Computed values

Crystal  Space group  Method  Result
LaCo3Si7  R-3c  r2SCAN meta-GGA  field gradient Vzz (La) 8.37 ×10²¹ V/m²; field gradient's asymmetry (La) 0.00; quadrupole coupling size (La) 41.7 MHz; highest NQR line (La) 8.93 MHz; field gradient Vzz (Co) -6.55 ×10²¹ V/m²; field gradient's asymmetry (Co) 0.55
RuC4O4  Ibam  r2SCAN+rVV10  field gradient Vzz (Ru) 5.62 ×10²¹ V/m²; field gradient's asymmetry (Ru) 0.10; quadrupole coupling size (Ru) 62.6 MHz; highest NQR line (Ru) 18.7 MHz
Na6FeS4  P63mc  r2SCAN meta-GGA  field gradient Vzz (Fe) 17.3 ×10²¹ V/m²; field gradient's asymmetry (Fe) 0.01
Ca12P5N2  C2/m  r2SCAN+rVV10  field gradient Vzz (N) -0.92 ×10²¹ V/m²; field gradient's asymmetry (N) 0.56; quadrupole coupling size (N) 0.457 MHz; highest NQR line (N) 0.407 MHz
TlMn2In2Cl7  C2/m  r2SCAN+U+rVV10  field gradient Vzz (Tl) 0.86 ×10²¹ V/m²; field gradient's asymmetry (Tl) 0.37; field gradient Vzz (Mn) -0.98 ×10²¹ V/m²; field gradient's asymmetry (Mn) 0.04; quadrupole coupling size (Mn) 7.84 MHz; highest NQR line (Mn) 2.35 MHz
CaMgAu2  R-3m  r2SCAN meta-GGA  field gradient Vzz (Ca) -1.59 ×10²¹ V/m²; field gradient's asymmetry (Ca) 0.00; quadrupole coupling size (Ca) 1.57 MHz; highest NQR line (Ca) 0.336 MHz; field gradient Vzz (Mg) 2.21 ×10²¹ V/m²; field gradient's asymmetry (Mg) 0.00
Ta2Co  I4/mcm  r2SCAN meta-GGA  field gradient Vzz (Ta) 11.8 ×10²¹ V/m²; field gradient's asymmetry (Ta) 0.34; quadrupole coupling size (Ta) 908 MHz; highest NQR line (Ta) 192 MHz; field gradient Vzz (Co) 0.84 ×10²¹ V/m²; field gradient's asymmetry (Co) 0.00
SrMgBiF  P4/nmm  r2SCAN+rVV10  field gradient Vzz (Sr) 4.48 ×10²¹ V/m²; field gradient's asymmetry (Sr) 0.00; quadrupole coupling size (Sr) 33.0 MHz; highest NQR line (Sr) 5.51 MHz; field gradient Vzz (Mg) -0.025 ×10²¹ V/m²; field gradient's asymmetry (Mg) 0.00
TaW2Fe9  R-3m  r2SCAN meta-GGA  field gradient Vzz (Ta) 23.3 ×10²¹ V/m²; field gradient's asymmetry (Ta) 0.00; quadrupole coupling size (Ta) 1788 MHz; highest NQR line (Ta) 383 MHz; field gradient Vzz (W) 12.1 ×10²¹ V/m²; field gradient's asymmetry (W) 0.00
Ca2NiN2  C2/m  r2SCAN meta-GGA  field gradient Vzz (Ni) -11.1 ×10²¹ V/m²; field gradient's asymmetry (Ni) 0.68; quadrupole coupling size (Ni) 43.3 MHz; highest NQR line (Ni) 23.2 MHz
Ba8ZnGe2  C2/m  r2SCAN meta-GGA  field gradient Vzz (Zn) 0.96 ×10²¹ V/m²; field gradient's asymmetry (Zn) 0.95; quadrupole coupling size (Zn) 2.82 MHz; highest NQR line (Zn) 0.754 MHz; field gradient Vzz (Ge) 1.92 ×10²¹ V/m²; field gradient's asymmetry (Ge) 0.78
Cs2KAg3As2  R-3m  r2SCAN+rVV10  field gradient Vzz (Cs) 4.77 ×10²¹ V/m²; field gradient's asymmetry (Cs) 0.00; quadrupole coupling size (Cs) 0.396 MHz; highest NQR line (Cs) 0.085 MHz; field gradient Vzz (K) -0.93 ×10²¹ V/m²; field gradient's asymmetry (K) 0.00
KNaBe2F6  C2/c  r2SCAN meta-GGA  field gradient Vzz (K) 1.27 ×10²¹ V/m²; field gradient's asymmetry (K) 0.24; quadrupole coupling size (K) 1.86 MHz; highest NQR line (K) 0.937 MHz; field gradient Vzz (Na) 1.11 ×10²¹ V/m²; field gradient's asymmetry (Na) 0.12
Ba2AgAu3  Fmmm  r2SCAN meta-GGA  field gradient Vzz (Ag) 11.4 ×10²¹ V/m²; field gradient's asymmetry (Ag) 0.01
Y2CoRhGa  Imm2  r2SCAN meta-GGA  field gradient Vzz (Y) -5.45 ×10²¹ V/m²; field gradient's asymmetry (Y) 0.90; field gradient Vzz (Co) 2.80 ×10²¹ V/m²; field gradient's asymmetry (Co) 0.54; quadrupole coupling size (Co) 28.4 MHz; highest NQR line (Co) 5.90 MHz
BaMgZnAl2  Imm2  r2SCAN meta-GGA  field gradient Vzz (Ba) 4.86 ×10²¹ V/m²; field gradient's asymmetry (Ba) 0.19; quadrupole coupling size (Ba) 27.8 MHz; highest NQR line (Ba) 14.0 MHz; field gradient Vzz (Mg) -0.73 ×10²¹ V/m²; field gradient's asymmetry (Mg) 0.79
K3GaO3  C2/m  r2SCAN meta-GGA  field gradient Vzz (Ga) 9.04 ×10²¹ V/m²; field gradient's asymmetry (Ga) 0.34; quadrupole coupling size (Ga) 37.4 MHz; highest NQR line (Ga) 19.0 MHz
La2Rh4ZnSb3  P-4m2  r2SCAN meta-GGA  field gradient Vzz (La) -1.84 ×10²¹ V/m²; field gradient's asymmetry (La) 0.10; quadrupole coupling size (La) 9.18 MHz; highest NQR line (La) 1.97 MHz; field gradient Vzz (Zn) 2.54 ×10²¹ V/m²; field gradient's asymmetry (Zn) 0.00
Y3MgAgAu2Cd2  Amm2  r2SCAN meta-GGA  field gradient Vzz (Mg) -0.08 ×10²¹ V/m²; field gradient's asymmetry (Mg) 0.37; quadrupole coupling size (Mg) 0.387 MHz; highest NQR line (Mg) 0.113 MHz; field gradient Vzz (Ag) -2.73 ×10²¹ V/m²; field gradient's asymmetry (Ag) 0.40
Na4Pa3NbN8  R-3m  r2SCAN meta-GGA  field gradient Vzz (Pa) 71.9 ×10²¹ V/m²; field gradient's asymmetry (Pa) 0.02; field gradient Vzz (Nb) 6.82 ×10²¹ V/m²; field gradient's asymmetry (Nb) 0.00; quadrupole coupling size (Nb) 52.8 MHz; highest NQR line (Nb) 8.80 MHz
SrYRh2In4  Amm2  r2SCAN meta-GGA  field gradient Vzz (Sr) 4.82 ×10²¹ V/m²; field gradient's asymmetry (Sr) 0.73; quadrupole coupling size (Sr) 35.5 MHz; highest NQR line (Sr) 5.66 MHz; field gradient Vzz (Y) 8.08 ×10²¹ V/m²; field gradient's asymmetry (Y) 0.98
BaCa5Zn6  Cmmm  r2SCAN meta-GGA  field gradient Vzz (Ba) -1.93 ×10²¹ V/m²; field gradient's asymmetry (Ba) 0.90; quadrupole coupling size (Ba) 11.0 MHz; highest NQR line (Ba) 6.21 MHz
HfCuAl  P-62m  r2SCAN meta-GGA  field gradient Vzz (Hf) -21.7 ×10²¹ V/m²; field gradient's asymmetry (Hf) 0.55; quadrupole coupling size (Hf) 1767 MHz; highest NQR line (Hf) 367 MHz; field gradient Vzz (Al) -0.84 ×10²¹ V/m²; field gradient's asymmetry (Al) 0.17
Ta2Mn2Ir2GaAl  P-4m2  r2SCAN meta-GGA  field gradient Vzz (Mn) 0.08 ×10²¹ V/m²; field gradient's asymmetry (Mn) 0.93; quadrupole coupling size (Mn) 0.641 MHz; highest NQR line (Mn) 0.172 MHz; field gradient Vzz (Ga) 0.11 ×10²¹ V/m²; field gradient's asymmetry (Ga) 0.00
Tl5MnBr8  C2  r2SCAN+U+rVV10  field gradient Vzz (Mn) -3.95 ×10²¹ V/m²; field gradient's asymmetry (Mn) 0.55; quadrupole coupling size (Mn) 31.5 MHz; highest NQR line (Mn) 8.98 MHz
K3Li2Ba3Al4O2(BO3)6F  P-62c  r2SCAN meta-GGA  field gradient Vzz (B) 2.59 ×10²¹ V/m²; field gradient's asymmetry (B) 0.40; quadrupole coupling size (B) 2.54 MHz; highest NQR line (B) 1.30 MHz; field gradient Vzz (F) 0.85 ×10²¹ V/m²; field gradient's asymmetry (F) 0.00
Y6FeGe2  P-62m  r2SCAN meta-GGA  field gradient Vzz (Fe) -0.15 ×10²¹ V/m²; field gradient's asymmetry (Fe) 0.00; field gradient Vzz (Ge) 1.97 ×10²¹ V/m²; field gradient's asymmetry (Ge) 0.00; quadrupole coupling size (Ge) 9.34 MHz; highest NQR line (Ge) 1.56 MHz
CaAu6Ga  P4/mmm  r2SCAN meta-GGA  field gradient Vzz (Ca) 2.81 ×10²¹ V/m²; field gradient's asymmetry (Ca) 0.00; quadrupole coupling size (Ca) 2.77 MHz; highest NQR line (Ca) 0.593 MHz; field gradient Vzz (Ga) -3.02 ×10²¹ V/m²; field gradient's asymmetry (Ga) 0.00
Pd8Bi2Sb  C2/m  r2SCAN meta-GGA  field gradient Vzz (Bi) -16.9 ×10²¹ V/m²; field gradient's asymmetry (Bi) 0.40; quadrupole coupling size (Bi) 172 MHz; highest NQR line (Bi) 28.3 MHz; field gradient Vzz (Sb) -6.42 ×10²¹ V/m²; field gradient's asymmetry (Sb) 0.26
MgAl2Si2  P-3m1  r2SCAN meta-GGA  field gradient Vzz (Mg) 0.11 ×10²¹ V/m²; field gradient's asymmetry (Mg) 0.00; quadrupole coupling size (Mg) 0.530 MHz; highest NQR line (Mg) 0.159 MHz; field gradient Vzz (Al) 0.59 ×10²¹ V/m²; field gradient's asymmetry (Al) 0.00
Y4Ag3In2  C2/m  r2SCAN meta-GGA  field gradient Vzz (In) 3.03 ×10²¹ V/m²; field gradient's asymmetry (In) 0.14; quadrupole coupling size (In) 56.6 MHz; highest NQR line (In) 9.41 MHz
K2HgSnTe4  I-42m  r2SCAN+rVV10  field gradient Vzz (Te) -44.9 ×10²¹ V/m²; field gradient's asymmetry (Te) 0.98